{"compound": "C6H10BF4N3O2", "space_group": "P21", "method": "r2SCAN+rVV10", "volume of the unit cell (52 atoms) [Å³]": 433.2}
{"compound": "In9Ni4Pr11", "space_group": "#65", "method": "DFT (PBE)", "volume of the unit cell (48 atoms) [Å³]": 1273}
{"compound": "CrGa2TiV4", "space_group": "#132", "method": "DFT (r2SCAN)", "volume of the unit cell [Å³]": 229.3, "number of formula units Z": 2, "volume per atom [Å³]": 14.33}
{"compound": "Cl6CsLiTe", "space_group": "#149", "method": "hybrid DFT (HSE06)", "volume of the unit cell (Z = 1) [Å³]": 305.4}
{"compound": "Li3O4V", "space_group": "#12", "method": "DFT (r2SCAN)", "volume of the unit cell (16 atoms) [Å³]": 131.5, "volume per atom [Å³]": 8.216}
{"compound": "Sc3FeRh2", "space_group": "P4/mmm", "method": "DFT (PBEsol)", "volume of the unit cell [Å³]": 93.40, "number of formula units Z": 1}
{"compound": "NiTi2", "space_group": "#139", "method": "hybrid DFT (HSE06)", "volume of the unit cell [Å³]": 86.27, "number of formula units Z": 2}
{"compound": "Mg4LaSi3", "space_group": "P4/mmm", "method": "DFT (LDA)", "volume of the unit cell [Å³]": 163.7, "number of atoms in the cell": 8}
{"compound": "Hg3Se4Te2Zn3", "space_group": "#8", "method": "DFT (r2SCAN)", "volume of the unit cell [Å³]": 669.0, "number of formula units Z": 2, "volume per atom [Å³]": 27.87}
{"compound": "F7Mo2Rb", "space_group": "#225", "method": "r2SCAN+U", "volume of the unit cell [Å³]": 565.6, "number of atoms in the cell": 40}
{"compound": "HfTi3O8", "space_group": "C222", "method": "r2SCAN+rVV10", "volume of the unit cell [Å³]": 287.3, "number of formula units Z": 2, "volume per atom [Å³]": 11.97}
{"compound": "La9Fe2Sn3", "space_group": "P-3m1", "method": "DFT (PBEsol)", "volume of the unit cell (14 atoms) [Å³]": 399.8, "volume per atom [Å³]": 28.55}
{"compound": "Al2Ga2PSb3", "space_group": "#1", "method": "hybrid DFT (HSE06)", "volume of the unit cell [Å³]": 213.1, "number of formula units Z": 1}
{"compound": "Cl6Cu2Zn", "space_group": "#12", "method": "PBE+D3(BJ)", "volume of the unit cell (Z = 2) [Å³]": 370.3}
{"compound": "hexagonal-diamond Ge", "method": "RPBE", "volume of the unit cell [Å³]": 98.40, "number of atoms in the cell": 4}
{"compound": "Mg3ZnO4", "space_group": "Pm", "method": "MACE-MPA-0 (machine-learned potential)", "volume of the unit cell (8 atoms) [Å³]": 97.42, "volume per atom [Å³]": 12.18}
{"compound": "Ag3In", "space_group": "#139", "method": "DFT (LDA)", "volume of the unit cell [Å³]": 136.2, "number of formula units Z": 2}
{"compound": "NbIr", "space_group": "P4/mmm", "method": "DFT (PBEsol)", "volume of the unit cell [Å³]": 31.10, "number of formula units Z": 1}
{"compound": "α-SSn", "method": "r2SCAN+rVV10", "volume of the unit cell (8 atoms) [Å³]": 196.6, "volume per atom [Å³]": 24.58}
{"compound": "AuScSi", "space_group": "#187", "method": "DFT (r2SCAN)", "volume of the unit cell [Å³]": 106.0, "number of formula units Z": 2}
{"compound": "Al6Co5Ni", "space_group": "#10", "method": "DFT (PBEsol)", "volume of the unit cell [Å³]": 136.1, "number of atoms in the cell": 12}
{"compound": "NbNi3Pt6Sc2", "space_group": "#12", "method": "MS-B86bl", "volume of the unit cell (24 atoms) [Å³]": 348.5}
{"compound": "C9H8N2O", "space_group": "P21", "method": "r2SCAN+rVV10", "volume of the unit cell (Z = 2) [Å³]": 349.2}
{"compound": "AlCCr2 MAX phase", "space_group": "#194", "method": "DFT (PBE)", "volume of the unit cell (8 atoms) [Å³]": 88.76}